Compound; Space group; Case; Method; Result
RuB; P-6m2; neutral ruthenium vacancy (VRu), Ru-rich regime; r2SCAN; "energy of formation with atoms fixed at their unrelaxed positions 4.22 eV; variation of the total magnetic moment 0.0 μ_B"
VInCaF6; P312; -; r2SCAN+U shifted to the HSE06 gap; "RI (long-wavelength limit) 1.57; high-frequency relative permittivity 2.46; index of refraction at 589 nm 1.59; double refraction at long wavelengths 0.022; optical birefringence at 589 nm 0.025; Abbe number 32"
Nb3B2(211) surface; P4/mbm; -; r2SCAN; specific surface energy 3.13 J m⁻²
Au2BaP4; Fddd; -; r2SCAN; formation energy per atom -0.59 eV atom⁻¹
CoLuC2; Amm2; -; RPBE; spin magnetic moment μ_S on the cobalt atom 0.00 μ_B
AlSr3O; Pm-3m; -; r2SCAN+rVV10; "11 component of the elastic stiffness tensor in Voigt notation 75.9 GPa; 12 component of the elastic stiffness tensor in Voigt notation 28.9 GPa; 44 component of the elastic stiffness tensor in Voigt notation 36.4 GPa"
MgVC2O6; R-3; -; r2SCAN+U; "u_rms of O along c at 298 K 0.092 Å; rms vibrational amplitude of oxygen in a direction perpendicular to c at 298 K 0.072 Å"
thorium brannerite (Ti2ThO6); -; -; TASK; calculated difference between the minimum direct gap and the fundamental gap with the TASK functional 0.26 eV